Mg6PtAg5 (#65) by DFT (r2SCAN) -> 450 nm reflectance 77 %, 550 nm reflectance 72 %, 633 nm reflectance 73 %, 650 nm reflectance 73 %
Cs2CaI3Cl (#71) by r²SCAN+D4 -> lowest ω_opt(Γ) (< 0 if imaginary) 22.85 cm^-1, one-third of the trace of the high-frequency dielectric tensor 2.910, directionally averaged long-wavelength refractive index 1.706
LaYO3 (#148) by rVV10 (remark: doubtful: it includes the strain energy of another functional's geometry) -> ΔEf -3.7 eV atom⁻¹
K2Hg3Te2 (C2/m) by r²SCAN+rVV10 -> electron band mass 0.23 m₀
CrMnPt6 (#123), -1% (110) biaxial strain by DFT (r2SCAN) (remark: doubtful) -> strain-induced change in total energy 3.260 meV atom⁻¹
RbLu(SO4)2 (#13) by DFT (r2SCAN) -> computed minimum vertical gap between the valence and conduction bands 6.82 eV
(10-1) Bi4MgO8 surface (#2), outermost layer Bi, subsurface O, from the bulk band edges by DFT (r2SCAN) -> surface ionisation energy 4.5 eV
cubic antiperovskite Sr3SnO, neutral vacancy on the O sublattice (V_O), O-rich growth conditions by r²SCAN+rVV10 -> energy of formation with atoms fixed at their unrelaxed positions 7.30 eV
amorphous Bi66Nb34 oxide by r²SCAN+rVV10 (remark: a learned potential made the glass) -> Born effective charge averaged over Bi atoms 4.25 e, Born effective charge averaged over Nb atoms 5.75 e, Born effective charge averaged over O atoms -2.58 e
NiTa3S6 (#182) by DFT (r2SCAN) -> mean atoms-in-molecules (AIM) basin volume for Ni 10.3 Å3, mean atoms-in-molecules (AIM) basin volume for Ta 13.0 Å3, mean atoms-in-molecules (AIM) basin volume for S 20.7 Å3
LiNb3O8 (#14) by DFT (r2SCAN) -> G 61 GPa, Young's modulus 154 GPa
La2YAlN (P4/mmm) by PET-OMAD-S (machine-learned potential) -> bulk modulus 70 GPa
Li8Ta2O9 (#2), O interstitial (O_i) by r²SCAN with HSE06 band edges -> zero-phonon line energy E_ZPL for capture of an electron by the defect with charge -1 3.00 eV, relaxation energy for electron capture in charge state -1 1.58 eV, average vibrational quantum for electron capture by a centre of charge -1 65 meV, HR factor S, lower limit (e⁻ capture, charge state -1) 24.4, classical energy barrier to non-radiative electron capture by the defect in charge state -1 0.32 eV, free-to-bound emission peak (radiative electron capture, initial q = -1) 1.43 eV
Li16Ca8Si7O28(O2)2 (#121) by hybrid DFT (HSE06) -> computed band-gap energy 5.2 eV
Bi3AmRu4O14 (#166) by hybrid DFT (HSE06) -> computed minimum vertical gap between the valence and conduction bands 1.01 eV
V2Ir3Zn (P4/mmm), (101) surface, 10.7 Å film by optB88-vdW -> computed band-gap energy 0.0 eV
C19H17NO3 (P-1) by r²SCAN+rVV10 -> distance between the nearest hydrogen and nitrogen atoms 1.02 Å, distance between the nearest carbon and hydrogen atoms 1.08 Å, distance between the nearest carbon and oxygen atoms 1.22 Å, dNN(C–C) 1.36 Å
(010) K3BSe3 surface (#11) by r²SCAN+rVV10 -> γ_surf 0.3 J m⁻²
Cs6GaSb3 (P21/m), Cs and Sb on each other's sites, charge: 0 by r²SCAN+rVV10 (remark: ends as another defect, in which an exchanged atom lies far from the site that it was given) -> close anti-site pair energy 1.76 eV
Sc4Ga3 (R-3) by DFT (r2SCAN) -> principal component of the electric field gradient at the gallium site 3.49 ×10²¹ V/m², gallium electric field gradient (EFG) asymmetry parameter 0.80, Ga quadrupolar coupling constant CQ (absolute value) 14.4 MHz, position of the highest-frequency peak in the gallium NQR spectrum 7.94 MHz
GaTaO4 (C2/m) by DFT (r2SCAN) -> wavenumber of the most intense infrared band 490 cm^-1, absolute infrared intensity of the most intense band 1293 km/mol, IR intensity summed over all modes 6490 km/mol, wavenumber of the highest-lying longitudinal polar phonon 1029 cm^-1
SrPt3Al5 (#63) by DFT (r2SCAN) -> principal component of the electric field gradient at the strontium site 1.55 ×10²¹ V/m², strontium electric field gradient (EFG) asymmetry parameter 0.36, Sr quadrupolar coupling constant CQ (absolute value) 11.4 MHz, position of the highest-frequency peak in the strontium NQR spectrum 1.88 MHz
Mg2Ir3Sb (P-3m1), (10-10) surface, 7.7 Å film by DFT (PBEsol) -> DOS within ~0.2 eV of EF 0.663 states/eV per atom
SrCa3La2Sb2O12 (#1) by DFT (r2SCAN) -> G 65.7 GPa, Young's modulus 169 GPa, Poisson's coefficient ν 0.29, density 5.51 g/cc, bulk modulus under hydrostatic loading 133 GPa, universal elastic anisotropy index 0.17
La2Hf2O7 (Cmc21) by DFT (r2SCAN) -> static dielectric constant κ 33; vs expt.: La2Hf2O7 (phase not stated): static permittivity = 22 (298 K, 25 nm epitaxial film on Si(001), high frequency, approximate, C-V accumulation capacitance)
MgAl4GeN6 (#4) by DFT (r2SCAN) -> G 117 GPa, Young's modulus 292 GPa
BaCaCuBiO5 (P4mm), La substituting for Ca, 1 in 4 by hybrid DFT (HSE06) -> total spin moment ms of the cell 1 μB, maximum local spin moment 0.743 μB
Sn5W8O22 (#176), nonmagnetic calculation by r²SCAN+rVV10 -> density 8.49 g/cc, cohesive energy 6.21 eV atom⁻¹
Hf2Ru3Si4 (#15) by DFT (r2SCAN) -> mean Bader charge on hafnium atoms 1.64 e, mean Bader charge on ruthenium atoms -1.11 e, mean Bader charge on silicon atoms 0.01 e
BaZnIn2Sn (I4mm) by DFT (r2SCAN) -> DOS at EF with SOC 0.21 per eV per atom
Cr2S3 (R-3m) by r²SCAN+rVV10 -> hull distance 105 meV atom⁻¹, cohesive energy 4.30 eV atom⁻¹, density 3.54 g/cc; vs expt.: Cr2S3 (phase not stated): cohesive energy = 4.05 eV per atom (heats of formation), density = 3.7 g/cm³ (288 to 298 K)
La2PtGa7 (#115) by DFT (r2SCAN) -> Ga 4s PDOS per atom integrated over occupied states 1.0, normalized first moment of the occupied Ga 4s projected density of states about EF -6.98 eV, Ga 4p PDOS per atom integrated over occupied states 2.1, normalized first moment of the occupied Ga 4p projected density of states about EF -3.61 eV